First-principles data

BaSrSn₂Se₄ (P2/m, no. 10) / r2SCAN+rVV10 shifted to the HSE06 gap / theoretical blueshift of the absorption onset from the bandgap 0.50 eV / threshold energy for direct absorption of 10 per micrometer 2.72 eV / direct contribution to the absorption coefficient at 589 nm 1.2 per μm / ideal solar cell efficiency η (thickness L = 0.5 μm, direct absorption) 19.1 %
Sr(OH)Cl (P63mc) / r2SCAN shifted to the HSE06 gap / real part of the refractive index at 589 nm with the electric field perpendicular to c 1.65 / refractive index along the c axis at 589 nm 1.64